Calculations on the W (110)–monolayer SnS interface with r2SCAN+rVV10 (remark: the sheet didn't stay whole) yield a work per unit area to rigidly separate the interface of 3.881 J/m2, a contact work function of 5.094 eV and a vacuum level (VL) shift due to the added sheet of -0.693 eV.
Calculations on the Cu (111)–monolayer PtSe2 interface with r2SCAN+rVV10 yield a work per unit area to rigidly separate the interface of 1.21 J/m2, a monolayer–substrate separation of 2.31 angstrom, a contact work function of 5.07 eV and a vacuum level (VL) shift due to the added sheet of -0.211 eV.
With r2SCAN+rVV10, we obtain for the Sn (101)–monolayer GaTe interface a work per unit area to rigidly separate the interface of 0.306 J/m2, a monolayer–substrate separation of 3.317 angstrom, a contact work function of 4.236 eV and a vacuum level (VL) shift due to the added sheet of -0.120 eV.
Calculations on the Re (10-10)–monolayer MoSe2 interface with r2SCAN+rVV10 yield a work per unit area to rigidly separate the interface of 1.504 J/m2, a monolayer–substrate separation of 2.38 angstrom, a contact work function of 4.853 eV and a vacuum level (VL) shift due to the added sheet of -0.361 eV.
Calculations on the Y (10-10)–monolayer SnS2 interface with r2SCAN+rVV10 (remark: the sheet didn't stay whole) yield a work per unit area to rigidly separate the interface of 11.9 J/m2, a contact work function of 3.43 eV and a vacuum level (VL) shift due to the added sheet of 1.57 eV.
Calculations on monolayer PtS2 on Cu(111) with r2SCAN+rVV10 yield a work per unit area to rigidly separate the interface of 1.30 J/m2, a monolayer–substrate separation of 2.13 angstrom, a contact work function of 4.80 eV and a vacuum level (VL) shift due to the added sheet of 0.346 eV.
With r2SCAN+rVV10, we obtain for monolayer WSe2 on Ti(0001) a work per unit area to rigidly separate the interface of 1.49 J/m2, a monolayer–substrate separation of 2.39 angstrom, a contact work function of 4.66 eV and a vacuum level (VL) shift due to the added sheet of -0.455 eV.
With r2SCAN+rVV10, we obtain for the 1T-TaSe2–monolayer BiOI interface a work per unit area to rigidly separate the interface of 0.234 J/m2, a monolayer–substrate separation of 3.56 angstrom and a contact work function of 4.84 eV.